Computed values

Within HSE, substitutional carbon on the aluminum site adjacent to substitutional lanthanum on the aluminum site in alpha-alumina in R-3c (remark: C_Al–La_Al(-3) has rearranged away from the named sites) is found to have a net magnetic moment of the defect with charge -3 of 0 Bohr magnetons.